NbMg2N3 (C2/c, no. 15), vanadium-for-magnesium substitution
functional: r2SCAN with HSE06 band edges
remark: further charges may be stable
number of unpaired electrons (q = +3): 0.00
number of unpaired electrons (q = +2): 1
number of unpaired electrons (q = +1): 2
number of unpaired electrons (q = -1): 0.00